Calculated properties

r2SCAN meta-GGA gives IrCuZn (C2/m, monoclinic) a cell volume V of 157.6 Å³ and a number of atoms in the cell of 12. r2SCAN+rVV10 gives Ag₂SnTe₃ (Imm2, orthorhombic) a cell volume V (12 atoms) of 395.0 Å³ and a volume per atom of 32.92 Å³. r2SCAN+U gives Ti₂V₂O₇ (P1, triclinic) a cell volume V (11 atoms) of 133.3 Å³. GGA-PBEsol gives NiAs-type SnCu (P6₃/mmc, hexagonal) a cell volume V (4 atoms) of 73.29 Å³ and a volume per atom of 18.32 Å³. r2SCAN meta-GGA gives CdHgZn6Te7Se (Cm) a cell volume V of 941.6 Å³ and a number of formula units Z of 2. PBE+D3(BJ) predicts that chalcopyrite MgGeAs₂ has a cell volume V of 397.4 Å³ and a number of formula units Z of 4. r2SCAN meta-GGA gives RhCu2 (P-3m1) a cell volume V (Z = 1) of 37.26 Å³. GGA-PBEsol gives BaSrScNbO6 (R3) a cell volume V (hexagonal axes) of 401.4 Å³, a number of formula units Z of 3 and a volume per atom of 13.38 Å³.